Simulation summary

| Compound | Space group | Case | Method | Remark | Result |
|---|---|---|---|---|---|
| BaCaCu$_2$Ga$_2$ | P-3m1 | - | DFT (PBEsol) | - | lowest optical phonon at the zone centre (negative if imaginary) 60.16 cm⁻¹ |
| Ga$_3$AlSbAs$_3$ | Pmm2 | - | GFN1-xTB (tight binding) | - | lowest optical phonon at the zone centre (negative if imaginary) 27.73 cm⁻¹ |
| TaFePtPd | I-4m2 | (001)-plane biaxial strain: +2% | DFT (r2SCAN) | - | lowest optical phonon at the zone centre (negative if imaginary) 109.6 cm⁻¹ |
| ZnAlAsS | R3m | - | DFT (PBEsol) | - | lowest optical phonon at the zone centre (negative if imaginary) 69.77 cm⁻¹; mean lattice thermal conductivity at 300 K 17.27 W/(m K); lattice thermal conductivity across the c axis at 300 K 17.33 W/(m K); lattice thermal conductivity along the c axis at 300 K 17.15 W/(m K); mean lattice thermal conductivity at 300 K with a single isotope of each element 17.79 W/(m K) |
| Ti$_2$Rh | I4/mmm | (001)-plane biaxial strain: -1.2% | HISS | - | lowest optical phonon at the zone centre (negative if imaginary) 185.7 cm⁻¹ |
| KNa$_2$TlBrCl$_3$ | Pm | (001)-plane biaxial strain: +1.5% | hybrid DFT (HSE06) | - | lowest optical phonon at the zone centre (negative if imaginary) 44.87 cm⁻¹ |
| Si2Ge3C | Imm2 | +0.5% biaxial strain in the (001) plane | DFT (PBEsol) | - | lowest optical phonon at the zone centre (negative if imaginary) 90.04 cm⁻¹ |
| CdZn$_4$S$_3$Te$_2$ | R3m | (11-20)-plane biaxial strain: -0.75% | hybrid DFT (HSE06) | - | lowest optical phonon at the zone centre (negative if imaginary) 28.81 cm⁻¹ |
| KNaZn$_2$As$_2$ | P-3m1 | - | PET-OMAD-S+D3(BJ) (machine-learned potential) | - | lowest optical phonon at the zone centre (negative if imaginary) 59.69 cm⁻¹; mean lattice thermal conductivity at 300 K 2.279 W/(m K); lattice thermal conductivity across the c axis at 300 K 3.019 W/(m K); lattice thermal conductivity along the c axis at 300 K 0.797 W/(m K); mean lattice thermal conductivity at 300 K with a single isotope of each element 2.293 W/(m K) |
| ZnSnBi$_2$ | I-42d | - | PET-OMat-S (machine-learned potential) | metallic, and in good metals electrons carry most of the heat; the lattice part leaves out scattering by electrons, so may be too high | lowest optical phonon at the zone centre (negative if imaginary) 33.79 cm⁻¹; mean lattice thermal conductivity at 300 K 4.213 W/(m K); lattice thermal conductivity across the c axis at 300 K 4.143 W/(m K); lattice thermal conductivity along the c axis at 300 K 4.354 W/(m K); mean lattice thermal conductivity at 300 K with a single isotope of each element 4.242 W/(m K) |
| CuO | P42/mmc | +4.5% biaxial strain in the (100) plane | optB88-vdW | - | lowest optical phonon at the zone centre (negative if imaginary) 161.0 cm⁻¹ |
| MgCd$_2$Zn$_3$S$_6$ | P3m1 | - | MACE-MPA-0 (machine-learned potential) | - | lowest optical phonon at the zone centre (negative if imaginary) 27.55 cm⁻¹ |
| PbMg$_2$ZnSeTe$_3$ | Amm2 | cell parameters taken from HgMg$_2$ZnSeTe$_3$ | PET-MAD-S 1.6 (machine-learned potential) | - | lowest optical phonon at the zone centre (negative if imaginary) 16.71 cm⁻¹ |
| D022 TaPd3 | I4/mmm | -1.5% biaxial strain in the (001) plane | DFT (r2SCAN) | - | lowest optical phonon at the zone centre (negative if imaginary) 122.8 cm⁻¹ |
| cubic double perovskite Sr$_2$AlNbO$_6$ | - | +0.8% uniaxial strain parallel to [110] | DFT (r2SCAN) | - | lowest optical phonon at the zone centre (negative if imaginary) 33.11 cm⁻¹; mean electronic relative permittivity 4.237; long-wavelength refractive index (mean over directions) 2.058 |
| hexagonal PtSn | - | - | HSEsol+SOC | - | lowest optical phonon at the zone centre (negative if imaginary) 81.61 cm⁻¹ |
| NpAl3 | Pm-3m | +4.5% uniaxial strain along [110], other dimensions held | DFT (r2SCAN) | not the ground state; doubtful | lowest optical phonon at the zone centre (negative if imaginary) 143.5 cm⁻¹ |
| Na$_2$Li$_2$SrP$_2$ | R-3m | - | PET-OMAD-S (machine-learned potential) | - | lowest optical phonon at the zone centre (negative if imaginary) 105.7 cm⁻¹ |
| ScAuF6 | R-3 | - | hybrid DFT (HSE06) | doubtful: the result may have an error that comes from the set-up or the analysis | lowest optical phonon at the zone centre (negative if imaginary) -2489 cm⁻¹ |
| Mg$_2$InHf$_3$Ir$_6$ | Immm | - | DFT (r2SCAN) | - | lowest optical phonon at the zone centre (negative if imaginary) 90.42 cm⁻¹ |
| Mg4SnGeO8 | F-43m | - | rigid-ion Morse (force field) | - | lowest optical phonon at the zone centre (negative if imaginary) 147.0 cm⁻¹ |
| Cs$_2$SiCl$_5$I | I4mm | - | DFT (PBEsol) | - | lowest optical phonon at the zone centre (negative if imaginary) 37.34 cm⁻¹; mean electronic relative permittivity 3.116; long-wavelength refractive index (mean over directions) 1.765; birefringence (extraordinary less ordinary index) 0.040 |
| Sr2AuP | Fm-3m | - | PBEsol+D3 | - | lowest optical phonon at the zone centre (negative if imaginary) 78.30 cm⁻¹ |
| NiAgGe2 | P21/m | - | DFT (PBEsol) | - | lowest optical phonon at the zone centre (negative if imaginary) 47.64 cm⁻¹ |
| Pb2SSe | I41/amd | - | DFT (PBEsol) | - | lowest optical phonon at the zone centre (negative if imaginary) 31.07 cm⁻¹ |
| KBr$_2$ | C2/m | (100)-plane biaxial strain: +3% | AM05 | - | lowest optical phonon at the zone centre (negative if imaginary) 25.83 cm⁻¹ |
| Pd$_2$AuIn$_4$ | C2/m | +3% [010]/[001] shear strain | DFT (PBEsol) | doubtful: the k-mesh, or the interpolation on it, may be too coarse | lowest optical phonon at the zone centre (negative if imaginary) 63.80 cm⁻¹ |
| Ba$_4$Sn$_3$O$_{10}$ | I4/mmm | - | DFT (PBEsol) | - | lowest optical phonon at the zone centre (negative if imaginary) 56.95 cm⁻¹ |
| PdS2F | C2221 | - | hybrid DFT (HSE06) | - | lowest optical phonon at the zone centre (negative if imaginary) 105.8 cm⁻¹ |
| Zn$_7$S$_5$Te$_2$ | R3m | - | Stillinger-Weber (force field) | - | lowest optical phonon at the zone centre (negative if imaginary) 33.29 cm⁻¹ |
| NbCo$_2$Zn | Fm-3m | (001)-plane biaxial strain: +1.2% | hybrid DFT (HSE06) | doubtful | lowest optical phonon at the zone centre (negative if imaginary) 180.0 cm⁻¹ |
| ordered AlP$_{0.5}$Sb$_{0.5}$ | Pmc2$_1$ | (001)-plane biaxial strain: +1% | DFT (PBEsol) | - | lowest optical phonon at the zone centre (negative if imaginary) 50.99 cm⁻¹; mean lattice thermal conductivity at 300 K 23.84 W/(m K); mean lattice thermal conductivity at 300 K with a single isotope of each element 24.15 W/(m K) |